DFT results

- CdSiN$_2$ (space group P3m1): PBEsol unit cell volume (4 atoms) 48.58 Å³, volume per atom 12.14 Å³